Calculated properties

triclinic Mn$_2$VTe$_5$ (#2) by r²SCAN+rVV10 → net magnetic moment μ 1.15 μ_B/atom
tetragonal La$_3$Co$_2$Ga$_2$N$_3$ (#139) by DFT-r2SCAN → net magnetic moment μ 0.00 μ_B/atom
orthorhombic Ta$_5$Mn$_6$Al (#71) by DFT-r2SCAN → net magnetic moment μ 0.15 μ_B/atom
Co5Al (P-62m), at 4 GPa by DFT-r2SCAN → net magnetic moment μ 1.39 μ_B/atom
monoclinic MnRhIr$_4$ (#12) by DFT-r2SCAN → net magnetic moment μ 0.00 μ_B/atom
AgICl5 (P-1) by r²SCAN+rVV10 → net magnetic moment μ 0.00 μ_B/atom
TiFeCo2 (Fm-3m) by DFT-r2SCAN → net magnetic moment μ 1.43 μ_B/atom
rhombohedral BaSrPtGa (#160) by r²SCAN+rVV10 → net magnetic moment μ 0.04 μ_B/atom
(10$\bar{1}$1) rhombohedral Co$_2$Cu$_2$Al surface (#166), d$_{slab}$ = 6.6 Å by DFT-r2SCAN → net magnetic moment μ 0.62 μ_B/atom
PdAg2Se (Cmcm) by r²SCAN+rVV10 → net magnetic moment μ 0.00 μ_B/atom
orthorhombic SrCoIn$_4$ (#51) by DFT-r2SCAN → net magnetic moment μ 0.00 μ_B/atom
hexagonal HfBeC (#194) by DFT-r2SCAN → net magnetic moment μ 0.00 μ_B/atom